Formula; Space group; Functional; Result
YMn3C (yttrium manganese carbide); Pm-3m, No. 221; DFT-r2SCAN; "cell volume V (Z = 1) 72.90 Å³; volume per atom 14.58 Å³"
Ta3Pt4; I4/mmm; DFT-r2SCAN; "cell volume 231.3 Å³; number of formula units Z 2"
Hf6ScGaN (hafnium scandium gallium nitride); P3m1, No. 156; HISS; unit cell volume (Z = 1) 176.6 Å³
BaTa2As2O11; R-3m; DFT-r2SCAN; unit cell volume (hexagonal axes, 48 atoms) 748.8 Å³
Zr3Mo3GaSn; R3; SevenNet-l3i5 (machine-learned potential); "unit cell volume (hexagonal axes) 443.1 Å³; number of formula units Z 3"
Hf4Ga2GeC; P-3m1, No. 164; DFT-PBEsol; "unit cell volume 138.9 Å³; number of formula units Z 1"
C15H14N2O2; Pc; r2SCAN+rVV10; "unit cell volume (Z = 2) 603.9 Å³; volume per atom 9.150 Å³"
Y2TaNbO8 (yttrium tantalum niobium oxide); P2, No. 3; DFT-PBEsol; "volume of the conventional unit cell 144.6 Å³; number of formula units Z 1"
spinel Li2MgTi3O8; -; DFT-PBEsol; cell volume (Z = 4) 585.2 Å³
Th2N2Se; I4/mmm, No. 139; DFT-PBEsol; "unit cell volume 198.1 Å³; number of formula units Z 2"
intermetallic Sc3Pt3Zn; Cmcm, No. 63; DFT-r2SCAN; unit cell volume (Z = 4) 515.2 Å³
FeNb2O6; P42/mnm; r2SCAN+rVV10; unit-cell volume (Z = 2) 205.5 Å³
Nb4CoGe (niobium cobalt germanide); I422, No. 97; DFT-r2SCAN; "unit cell volume 195.6 Å³; number of formula units Z 2"
Ti4GaC2S; P-6m2, No. 187; AM05; unit cell volume (8 atoms) 101.7 Å³
KBr3 (potassium bromide); R-3m, No. 166; MS2; conventional cell volume (hexagonal axes, 12 atoms) 565.5 Å³
IrPb2; Fm-3m; DFT-r2SCAN; "cell volume 292.7 Å³; number of atoms in the cell 12"
CsRb3Se2 (cesium rubidium selenide); P-4m2, No. 115; B3PW91; "conventional cell volume 277.2 Å³; number of formula units Z 1; volume per atom 46.20 Å³"
Sr5CaAs4P2; Amm2; TM; "volume of the unit cell (Z = 2) 690.6 Å³; volume per atom 28.78 Å³"
Pb3S2Se; I4/mmm; SevenNet-0 (machine-learned potential); "volume of the conventional unit cell 337.2 Å³; number of atoms in the cell 12; volume per atom 28.10 Å³"
NiTa2O6 (nickel tantalum oxide); P42/mnm, No. 136; r2SCAN+U; "unit cell volume 203.9 Å³; number of atoms in the cell 18"
MnTiTe2 (manganese titanium telluride); Pmna, No. 53; r2SCAN+rVV10; unit cell volume (Z = 4) 408.5 Å³
TcO(SO4)·H2O; Cc, No. 9; DFT-r2SCAN; cell volume (Z = 4) 459.6 Å³
intermetallic Zr2FeNi3; R-3m, No. 166; DFT-PBEsol; "volume of the conventional unit cell (hexagonal axes) 242.7 Å³; number of formula units Z 3"
normal spinel MgIn2O4; -; DFT-PBEsol; "cell volume (Z = 8) 717.1 Å³; volume per atom 12.81 Å³"